{"formula": "silicon monoselenide", "sg": "P2221, orthorhombic", "xc": "r²SCAN+rVV10", "calculated energy gap [eV]": 0.82}
{"formula": "Ba1 Br5 Cs2 In1", "sg": "Cmc21, orthorhombic", "xc": "r²SCAN+rVV10", "calculated energy gap [eV]": 2.62}
{"formula": "Hf2ZrSiC4", "sg": "P3m1", "case": "P3m1 order with 40% unlike pairs", "xc": "GW (G0W0@HSE06)", "calculated energy gap [eV]": 1.77}
{"formula": "Co2 Sb2 V1 Y1", "sg": "Pmn21, orthorhombic", "xc": "r2SCAN", "calculated energy gap [eV]": 0.78}
{"formula": "Co1 Fe3 Ta2", "sg": "P63/mmc, hexagonal", "xc": "PBEsol+DMFT", "calculated energy gap [eV]": 0.00}
{"formula": "Mg3Ti2O7", "sg": "Cmc21", "xc": "HSE06", "calculated energy gap [eV]": 4.56}
{"formula": "Cu1 F8 Tl2", "sg": "C2/m, monoclinic", "xc": "HSE06", "calculated energy gap [eV]": 2.23}
{"formula": "Ag3 P11", "sg": "Cm, monoclinic", "case": "-1% equibiaxial strain in (100)", "xc": "r²SCANh", "calculated energy gap [eV]": 1.43}
{"formula": "lanthanum chloride molybdate", "sg": "P21/c, monoclinic", "xc": "r2SCAN", "calculated energy gap [eV]": 3.24}
{"formula": "Mg2 Se1 Te1", "sg": "R-3m, rhombohedral", "xc": "r2SCAN", "calculated energy gap [eV]": 1.07}
{"formula": "ZrPb", "sg": "I41/amd", "xc": "HSE06", "calculated energy gap [eV]": 0.00}
{"formula": "Ge1 Sc2 Te1", "sg": "P63/mmc, hexagonal", "case": "uniaxial strain ∥ [11-20]: +1.2%", "xc": "r2SCAN", "calculated energy gap [eV]": 0.00}
{"formula": "Nd2 O11 Ti4", "sg": "C2/c, monoclinic", "xc": "r2SCAN", "remark": "4f levels left out", "calculated energy gap [eV]": 3.66}
{"formula": "half-Heusler TiCoAs", "xc": "r2SCAN", "calculated energy gap [eV]": 1.46}
{"formula": "Ba3 Ca1 N6 Tc2", "sg": "P-3m1, trigonal", "xc": "HSE06", "calculated energy gap [eV]": 2.01}
{"formula": "Al1 Co1 Nb1", "sg": "P63/mmc, hexagonal", "xc": "HSE12", "calculated energy gap [eV]": 0.00}